First-principles data

formula & space group & functional & result & observed \\
\hline
Fe2Pd6Al & Fmmm & r²SCAN & hull distance 20 meV atom⁻¹; cohesive energy of the solid 4.53 eV/atom; total DOS at the Fermi energy 0.47 per eV per atom; bare electronic specific heat coefficient γ 9.99 mJ/(mol K²); density 10 g/cm³ & - \\
SrPd2Ag2Al intermetallic & Cmmm, No. 65 & r²SCAN & hull distance 84 meV atom⁻¹; cohesive energy of the solid 3.70 eV/atom; total DOS at the Fermi energy 0.41 per eV per atom; bare electronic specific heat coefficient γ 5.76 mJ/(mol K²); density 7.73 g/cm³ & - \\
yttrium platinum silicide (YPtSi) & P-6m2, No. 187 & r²SCAN & hull distance 44 meV atom⁻¹; cohesive energy of the solid 6.07 eV/atom; total DOS at the Fermi energy 0.68 per eV per atom; bare electronic specific heat coefficient γ 4.80 mJ/(mol K²); density 8.66 g/cm³; formation enthalpy with spin-orbit coupling -1.246 eV/atom & - \\
ε-diiron carbide (Fe2C) & P-31m, No. 162 & r²SCAN & hull distance 199 meV atom⁻¹; cohesive energy of the solid 5.45 eV/atom; total DOS at the Fermi energy 0.57 per eV per atom; bare electronic specific heat coefficient γ 4.02 mJ/(mol K²); density 7.20 g/cm³ & Fe2C (phase not stated): density 7.185 g/cm³ (X-ray) \\
Ba2CuZn intermetallic & Amm2, No. 38 & r²SCAN & hull distance 56 meV atom⁻¹; cohesive energy of the solid 2.43 eV/atom; total DOS at the Fermi energy 0.78 per eV per atom; bare electronic specific heat coefficient γ 7.36 mJ/(mol K²); density 4.81 g/cm³ & - \\
manganese nickel germanide (Mn2Ni3Ge) & R-3m, No. 166 & r²SCAN & hull distance 9 meV atom⁻¹; cohesive energy of the solid 4.35 eV/atom; total DOS at the Fermi energy 0.62 per eV per atom; bare electronic specific heat coefficient γ 8.82 mJ/(mol K²); density 7.92 g/cm³ & - \\
ZrNiB4 & Cmmm & r²SCAN & hull distance 9 meV atom⁻¹; cohesive energy of the solid 6.46 eV/atom; total DOS at the Fermi energy 0.29 per eV per atom; bare electronic specific heat coefficient γ 4.14 mJ/(mol K²); density 6.03 g/cm³ & - \\
IrGeAs & P21/c, No. 14 & r²SCAN & hull distance 6 meV atom⁻¹; cohesive energy of the solid 5.03 eV/atom; total DOS at the Fermi energy 0.03 per eV per atom; bare electronic specific heat coefficient γ 0.21 mJ/(mol K²); density 11.03 g/cm³; formation enthalpy with spin-orbit coupling -0.395 eV/atom & - \\